nickel germanide [Pmmn, no. 59] | LDA | cell volume V: 49.85 Å³ | number of formula units Z: 2
selenium [R-3m, no. 166] | PBE | cell volume V (hexagonal axes, 39 atoms): 1009 Å³
CdHf [P4/nmm, no. 129] | PBE | cell volume V (4 atoms): 87.25 Å³
GaInAg2Te4 [I-4, no. 82] | LDA | cell volume V: 482.3 Å³ | number of atoms in the cell: 16
Ca2MgSbBi [Cmc21, no. 36] | PBEsol | cell volume V: 589.3 Å³ | number of formula units Z: 4
NbTcO4 [P-421m] | r²SCAN | cell volume V (Z = 2): 135.4 Å³ | volume per atom: 11.28 Å³
ZnPbTe2 [P-4m2, no. 115] | PBEsol | cell volume V (8 atoms): 285.2 Å³
InGaTe2 [P-6m2] | PBE+D3(BJ) | cell volume V: 258.4 Å³ | number of formula units Z: 2 | volume per atom: 32.30 Å³
gadolinium monosilicide [Pnma, no. 62] | HSE06+D3 | cell volume V: 169.0 Å³ | number of atoms in the cell: 8
SrBiAs [Cmcm] | r2SCAN+rVV10 | cell volume V (Z = 4): 360.2 Å³
AuNi4Hf [F-43m, no. 216] | LDA | cell volume V (24 atoms): 295.4 Å³
MoSSe [P3m1, no. 156] | PET-OMAD-S+D3(BJ) (machine-learned potential) | cell volume V: 209.2 Å³ | number of formula units Z: 4 | volume per atom: 17.43 Å³
Na2Sb2S3Te [Cm, no. 8] | LDA | cell volume V (16 atoms): 381.7 Å³
CuMoTi2 [Fm-3m, no. 225] | PBEsol | cell volume V (Z = 4): 232.6 Å³
Cd3Ti5 [Cmmm, no. 65] | r2SCAN+SOC | cell volume V: 289.3 Å³ | number of atoms in the cell: 16
GaRh6Ti5 [Immm, no. 71] | r²SCAN | cell volume V (Z = 2): 348.0 Å³ | volume per atom: 14.50 Å³